Calculations on the (101) surface of AlTa8IO25 (I-4) with r2SCAN yield a surface energy of 0.80 J/m2.

Calculations on NaPb2F5 (#139) with LDA (remark: doubtful: it includes the strain energy of another functional's geometry) yield a formation energy of -2.45 eV/atom.

Calculations on ReTeSeCl4 (I-4) with r2SCAN+rVV10 yield an energy above hull of 0.0 meV/atom, a cohesive energy of 3.39 eV/atom, a density of 4.59 g/cm³ and a formation energy with spin-orbit coupling of -0.742 eV/atom.

Calculations on the (01-12) surface of Ba4TiRu3O12 (R-3m) (ending in BaO2 over O, from the bulk band edges) with HSE06 yield a surface ionization energy of 5.05 eV.

Calculations on Ta4NbW (#12) (-1.6% equibiaxial strain in (010)) with PBEsol+DMFT yield a largest lasting moment of a d shell in the paramagnet of 0.126 μB, a largest instantaneous moment of a d shell of 1.724 μB and a mass enhancement of the quasiparticles of 1.022.

With r2SCAN+rVV10, we obtain for CsKGeTeS2 (#12) an energy above hull of 13 meV/atom, a cohesive energy of 3.41 eV/atom, a density of 3.58 g/cm³ and a formation energy with spin-orbit coupling of -1.009 eV/atom.

With r2SCAN+rVV10, we obtain for Na2O(111) (antifluorite structure) covered by NiAl(110) a spacing of 2.95 Å.

Calculations on CoCr3(PO4)4 (#6) with r2SCAN+U shifted to the HSE06 gap yield a computed onset above band gap of 0.13 eV, an onset of direct absorption at 10 per μm of 2.82 eV, a direct absorption at 589 nm of 0.00 per μm and an efficiency of an ideal solar cell 0.5 μm thick by direct absorption of 14.9 %.

With r2SCAN+U and HSE06, we obtain for BiNiTaO6 (#102) an electronic permittivity of 5.26, an ionic permittivity of 17.0, a refractive index of 2.29, a birefringence of 0.183, a reflectance below the gap of 0.154 and an electronic polarisability of 15.1 Å³ per formula unit.

With r2SCAN+rVV10, we obtain for Y8Ge3Te4S (#166) an electrons per atom (filled shells, Y 4d) of 2.0, a band centre from the Fermi level (filled shells, Y 4d) of -3.10 eV, an electrons per atom (filled shells, Ge 4s) of 1.3, a band centre from the Fermi level (filled shells, Ge 4s) of -8.40 eV, an electrons per atom (filled shells, Ge 4p) of 3.3 and a band centre from the Fermi level (filled shells, Ge 4p) of -1.95 eV.

With GW (G0W0@PBEsol), we obtain for NaC2Se2 (#12) a computed band gap of 1.74 eV.

With r2SCAN, we obtain for Zr2Zn (I4/mmm) a magnetic moment of 0.00 μB/atom.

Calculations on ScPdAl2 (#63) with r2SCAN yield a states at the Fermi level per eV per atom of its element (Sc 3d) of 0.81, a states at the Fermi level per eV per atom of its element (Pd 4d) of 0.12 and a states at the Fermi level per eV per atom of its element (Al 3p) of 0.28.

With r2SCAN+rVV10, we obtain for tetragonal AgGaSe2(103) deposited on chalcopyrite CuAlTe2(103) a work of separation of 1.32 J/m², a shortest distance across of 2.39 Å and an interface dipole of -0.181 eV.

With r2SCAN + SOC, we obtain for Rb4TlF5 (#79) a r2SCAN gap with the coupling of 4.65 eV.

Calculations on OsCl4 (#65) with r2SCAN+rVV10 (remark: elastically unstable) yield an elastic constant (C44) of 14.0 GPa, an elastic constant (C55) of 10.7 GPa and an elastic constant (C66) of -4.7 GPa.

With HSE06 + SOC, we obtain for NbBr4 (#12) a undoped conductivity over relaxation time (best conducting, 900 K) of 0.00024 ×10¹⁸ per Ω m s, a undoped conductivity over relaxation time (second, 900 K) of 0.00022 ×10¹⁸ per Ω m s and a undoped conductivity over relaxation time (third, 900 K) of 0.00011 ×10¹⁸ per Ω m s.

Calculations on In3GaP2As2 (Cmm2) with PET-OMat-S (machine-learned potential) yield a volume of 26.5 Å³/atom.

With r2SCAN+rVV10, we obtain for CaIn2Se4 (#63) a volume of 24.6 Å³/atom.

Calculations on L12 TiPt3 with r2SCAN + SOC (remark: The undoped crystal's own electrons and holes change the coefficient by 10 μV/K or more up to 10²¹ per cm³ at 300 K, up to 10²¹ at 600 K and up to 10²¹ at 900 K, and the second set's often at heavier doping and lower temperature too. Those values, of which some even have their sign reversed, hang on the overlap, and on giving electrons and holes the same relaxation time. HSE06 gives these bands no gap) yield a undoped conductivity over relaxation time (300 K) of 100 ×10¹⁸ per Ω m s, a undoped conductivity over relaxation time (600 K) of 110 ×10¹⁸ per Ω m s and a undoped conductivity over relaxation time (900 K) of 110 ×10¹⁸ per Ω m s.

Calculations on the (100) surface of HgCdO2 (C2/m) with r2SCAN+rVV10 yield a surface energy of 0.75 J/m2.

With r2SCAN, we obtain for Zr3Rh5 (#63) a density of 9.94 g/cm³, an energy above competing phases of -31 meV/atom, a cohesive energy of 6.38 eV/atom and a states at Fermi level of 0.37 per eV per atom.

With PBEsol, we obtain for ZnRuPt3 (#10) (1/1 superlattice) a volume of 14.4 Å³/atom.

With r2SCAN, we obtain for CuZn2Ga6 (#146) a permittivity at 633 nm (ε1) of -41 and a permittivity at 633 nm (ε2) of 24.